Calculated properties

Pm-3m LaPd3(110) on R-3c LaAlO3(11-20); r²SCAN+rVV10; shortest distance across 2.32 Å; interface dipole 0.14 eV